Calculated properties

We ran PBEsol on Ti₂AgAl intermetallic in P3m1 and found that its bulk modulus K is 117 GPa.